Calculations on Va_Cu (q = 0) in YCuO3 (yttrium copper oxide) (space group Pbcm) (under copper-rich conditions) with r²SCAN yield a ΔE_f of 4.07 eV.
With r²SCAN, we obtain for CaAlAsO (space group P63mc) (remark: signs depend on the cell's orientation) a d15 of 10.8 pC/N, a d31 of 3.5 pC/N and a d33 of -5.2 pC/N.